Computed values

Calculations on HoNi4Au in F-43m with r²SCAN (remark: 4f moments left out) yield a total magnetic moment of 1.35 μB/formula unit.
With MS0, we obtain for V3NiO8 in Cm (remark: another spin order may be lower) a total magnetic moment of 3.0 μB/formula unit.
Calculations on rhombohedral BiFeO3 in R3c with r²SCAN (remark: in its own antiferromagnetic order) yield a total magnetic moment of 0.00 μB/formula unit.
With GGA-PBE, we obtain for TlMnO3 in R3c (remark: another spin order may be lower) a total magnetic moment of 3.49 μB/formula unit.
Calculations on ZnSnSb<sub>2</sub> in #10 with r²SCAN+rVV10 yield a total magnetic moment of 0.00 μB/formula unit.
With r²SCAN, we obtain for CaW<sub>3</sub>O<sub>9</sub> in #11 a total magnetic moment of 0.00 μB/formula unit.
Calculations on MgCu<sub>2</sub>O<sub>4</sub> in #227 with GGA-PBE yield a total magnetic moment of 3.89 μB/formula unit.
With r²SCAN+rVV10, we obtain for Hg<sub>3</sub>TaSe<sub>2</sub>F<sub>6</sub> in #12 a total magnetic moment of 0.00 μB/formula unit.
Calculations on MnCoP in #189 with optB88-vdW yield a total magnetic moment of 2.98 μB/formula unit.
Calculations on Mn<sub>3</sub>Co<sub>4</sub>Pt<sub>3</sub> in #156 with LDA (remark: doubtful: the run may have ended in a false, metastable or unconverged electronic or spin state; another spin order may be lower) yield a total magnetic moment of 5.90 μB/formula unit.
With r²SCAN, we obtain for Y<sub>2</sub>Tc<sub>2</sub>O<sub>7</sub> in #227 a total magnetic moment of 0.00 μB/formula unit.
With r²SCAN, we obtain for LaCrCl<sub>5</sub>F in #107 (remark: another spin order may be lower) a total magnetic moment of 3.00 μB/formula unit.
With HSEsol, we obtain for Al<sub>2</sub>SbP in #115 a total magnetic moment of 0.00 μB/formula unit.
Calculations on Li<sub>2</sub>GeTeO<sub>6</sub> in #146 with r²SCAN yield a total magnetic moment of 0.00 μB/formula unit.
Calculations on Bi<sub>2</sub>ScO<sub>6</sub> in #150 with r²SCAN yield a total magnetic moment of 0.00 μB/formula unit.
With r²SCAN+rVV10, we obtain for Ba<sub>3</sub>S<sub>4</sub>I<sub>2</sub> in #15 a total magnetic moment of 0.00 μB/formula unit.